We ran r²SCAN on Ta2NbFe3 [P4/mmm] and found that its magnitude of e²qQ/h at the Nb site is 3.78 MHz and its highest-frequency Nb NQR line is 0.630 MHz.